Computed values

| crystal | space group | case | method | surface energy σ [J/m²] |
|---|---|---|---|---|
| LuMgHfN₃ | Imm2 | (110)-oriented surface | r²SCAN | 3.14 |